First-principles data

formula & space group & theory & V/N [Å3/atom] \\
\hline
HfNbScTi$_5$ & Amm2 & DFT-PBEsol & 18.1 \\
Ca$_2$InPd$_2$ & Cmmm & DFT-r2SCAN & 23.7 \\